First-principles data

1. gadolinium platinum phosphide (GdPtP) in P-6m2, no. 187, (0001) surface plane, terminated by a half-occupied layer of Gd over PtP: r²SCAN surface formation energy 1.63 J/m^2
2. low-temperature 4H-SrMnO₃ (001) surface, terminated by a half-occupied layer of SrO over O and Mn: r2SCAN+U surface formation energy 1.54 J/m^2
3. V-Mo compound V₂Mo₁₃ in P-1, no. 2, (100) surface plane, t_film = 10.2 Å: GGA-PBEsol surface formation energy 3.49 J/m^2
4. lithium tantalum manganese hydride (Li₆Ta₄Mn₅H₃₀) in I-4, no. 82, (110) surface plane, spin polarization neglected: r²SCAN surface formation energy 0.96 J/m^2